Simulation summary

Formula, Space group, Functional, Remark, Total spin moment [μB/formula unit]
Rb2HgPdF6, P4/mbm, r2SCAN, -, 0.00
Li3AgPb2Te4, P3m1, r2SCAN+rVV10, -, 0.00
Ta2V2WFe, P4mm, r2SCAN+rVV10, doubtful, 0.09
Rb2MoO2S2, C2/c, r2SCAN+rVV10, -, 0.00
Ga2Al3O8, C2/m, PBEsol, -, 1.00
CoCu2, P-62m, PBEsol, another spin order may be lower, 1.58
Y8PdS3, P63mc, r2SCAN+rVV10, -, 0.01
Ba3CoN3, P63/m, r2SCAN, -, 0.00
Cd4FeOSe4, I-4, LDA, another spin order may be lower, 4.02
α-GaGeTe, -, r2SCAN, -, 0.00
EuAg3P2S8, C2/c, r2SCAN, -, 6.08
Mn6W2O9, P-31m, r2SCAN+U, -, 0.00
YIn11Mo12O48, Cmmm, r2SCAN+U, the magnetic order is undecided, 6.00
MgBeSe2, I-42d, HSE06, -, 0.00
SrPt2Zn9, I41/amd, r2SCAN, -, 0.00
Pb3FeNb2O9, P-3m1, MS0, another spin order may be lower, 4.00
K9SrMo5TcO24, P1, HSE06, -, 0.00
K3Ag2Zr4F23, P21/c, r2SCAN, -, 2.00
Na3CrCl6, P-31c, r2SCAN+U, -, 3.0
V4Si2C, Pbam, r2SCAN, -, 0.00
Ba3(CN2)2, P-3m1, r2SCAN+rVV10, -, 0.00
Y2PaRu2, Immm, r2SCAN, -, 0.00
HfWO5, P-1, r2SCAN, -, 0.00
Ti3Ni3ZnSi2, P-62m, r2SCAN, -, 0.00
MgMn4S6, R-3, r2SCAN, another spin order may be lower, 0.59
LiMgCu, I4mm, r2SCAN, -, 0.00
BaLa3Ga6, Amm2, r2SCAN, -, 0.00
CeMgRh, P-62m, r2SCAN, the magnetic order is undecided, 1.00
Ge2VSbS5, P3m1, LDA, another spin order may be lower, 1.99
Sr2Cu2In, R-3m, r2SCAN+rVV10, the magnetic order is undecided, 0.27
Cs3Li2PuCl9, P-3m1, r2SCAN+rVV10, -, 4.00
CdNi3Zn4O8, P3m1, PBE+U, another spin order may be lower, 6.00